Formula & Space group & System & Theory & Remark & Result \\
\hline
ordered Rb$_{0.75}$Li$_{0.25}$Pb & Cmcm & - & r2SCAN & - & field gradient Vzz (Li) -0.142 ×10²¹ V/m²; field gradient's asymmetry (Li) 0.03; quadrupole coupling size (Li) 0.137 MHz; highest NQR line (Li) 0.069 MHz \\
K$_2$TbPuTe$_4$ & P2/m & - & r2SCAN+rVV10 & - & nearest neighbours (Tb–Te) 3.10 Å; nearest neighbours (Pu–Te) 3.15 Å; nearest neighbours (K–Te) 3.47 Å \\
Ba$_2$Ca$_2$BiSbO & I4mm & mobile holes (h⁺) & r2SCAN + SOC & The undoped crystal's own electrons and holes change the coefficient by 10 μV/K or more up to 10¹⁹ per cm³ at 600 K and up to 10¹⁹ at 900 K, and the second set's often at heavier doping and lower temperature too. Those values hang on the gap, and on giving electrons and holes the same relaxation time. r2SCAN usually makes a gap too narrow. HSE06 gives these bands a gap of 0.39 eV & Seebeck coefficient at 300 K (doping 1e+18 per cm³) 347 μV/K; Seebeck coefficient at 300 K (doping 1e+19 per cm³) 171 μV/K; Seebeck coefficient at 300 K (doping 1e+20 per cm³) 48 μV/K \\
InGa$_5$TeSe$_5$ & Cm & nanosheet, 1 layer & HSE12s & doubtful & surface ionization energy 6.16 eV \\
Co5RhGa6 & Cmmm & - & r2SCAN & - & mean Bader basin volume (Co) 12.0 Å³; mean Bader basin volume (Rh) 16.1 Å³; mean Bader basin volume (Ga) 11.4 Å³ \\
LiCrF$_4$ & I4$_1$md & - & r2SCAN+U shifted to the HSE06 gap & - & onset of direct absorption at 1 per μm 5.45 eV; calculated onset above band gap 0.21 eV; onset of direct absorption at 10 per μm 5.69 eV; direct absorption at 589 nm 0.00 per μm; efficiency of an ideal solar cell 0.5 μm thick by direct absorption 0.0 % \\
CsPbIrH$_6$ & P3m1 & on the lattice of RbPbIrH6 & PBEsol & - & lowest optical phonon at the zone centre (negative if imaginary) 46.31 cm⁻¹; mean electronic relative permittivity 5.740; long-wavelength refractive index (mean over directions) 2.396; birefringence (extraordinary less ordinary index) -0.482 \\
Ca2CuAu & P21/m & - & r2SCAN & - & volume 24.5 Å³ per atom \\
BiCuMgS$_3$ & P2$_1$/m & (100) slab, outermost layer S, subsurface Mg & r2SCAN & - & outer atoms move out from slab middle (S) 0.11 Å \\
Sc$_2$FeC$_2$ & C2/m & - & r2SCAN & - & shear modulus 72.8 GPa; Young's modulus 182 GPa; Poisson ratio 0.25; density 4.21 g/cm³; hydrostatic bulk modulus 121 GPa; universal anisotropy index 0.71 \\
orthorhombic antimony sulfide & - & +3% biaxial strain in the (001) plane & r2SCAN+D3(BJ) & - & lowest optical phonon at the zone centre (negative if imaginary) 14.91 cm⁻¹ \\
NiWP$_2$ & P6$_3$/mmc & - & HSE06 & - & formation energy -0.54 eV per atom \\
Y$_3$Ni$_8$Ga & R3m & - & r2SCAN & - & states at the Fermi level 0.77 per eV per atom \\
C$_8$H$_8$EuNO$_9$ & P$\bar{1}$ & - & r2SCAN+rVV10 & - & bulk over shear modulus 2.34; longitudinal sound speed 4.18 km/s; transverse sound speed 2.18 km/s; mean sound speed 2.44 km/s; Debye temperature 340 K; minimum lattice thermal conductivity 1.0 W/(m K) \\
Zn$_3$BeTe$_4$ & I$\bar{4}$2m & n-type conduction & r2SCAN + SOC & - & highest power factor over relaxation time (300 K) 20 ×10¹⁰ W/(m K² s); highest power factor over relaxation time (600 K) 69 ×10¹⁰ W/(m K² s); highest power factor over relaxation time (900 K) 120 ×10¹⁰ W/(m K² s) \\
NdFe2Si2 & I4/mmm & (001) slab, top layer Si, then 2 Fe and, on the other side, top layer Nd, then Si & r2SCAN & - & mean surface energy 1.79 J/m²; mean tensile surface stress averaged over directions 0.5 N/m \\
Zr$_3$TaS$_8$ & R$\bar{3}$m & - & r2SCAN+rVV10 & - & states at the Fermi level 0.33 per eV per atom \\
melt-quenched amorphous 61HfO$_2$-27BaO-12WO$_3$ (mol%) & - & - & r2SCAN with HSE06's shift & a learned potential made the glass & calculated Tauc gap 4.529 eV; refractive index at 633 nm 1.944 \\
Ru$_2$TiAl & P4/mmm & - & r2SCAN & - & interband ε2 (0.5 eV) 38; interband ε2 (0.75 eV) 12; interband ε2 (1 eV) 5.2; interband ε2 (1.25 eV) 8.0; interband ε2 (1.5 eV) 10; interband ε2 (2 eV) 18 \\
Sr$_4$GaON$_3$ & Pbca & - & r2SCAN & - & bulk modulus 70 GPa \\
Tl$_2$Mn(SO$_4$)$_2$·6H$_2$O & P2$_1$/c & - & r2SCAN+U+rVV10 & - & electron density of states mass 1.0 m_e; effective density of conduction states at 300 K 2.5e+19 per cm³; distance to the next conduction band of its spin 0.07 eV; distance to the conduction bottom of the other spin 0.00 eV; hole density of states mass 12 m_e; effective density of valence states at 300 K 1.1e+21 per cm³ \\
FePd$_3$Cu & Cmcm & (010) slab, 8.9 Å film & r2SCAN & - & work function 4.77 eV \\
Ta$_2$Mo$_3$ & I4/mmm & on the lattice of W2Mo3 & LDA & - & density of states within about 0.2 eV of the Fermi level 0.517 states/eV per atom \\
barium fluorosilicate & Fm$\bar{3}$m & - & r2SCAN & - & mean electron effective mass 0.64 electron masses \\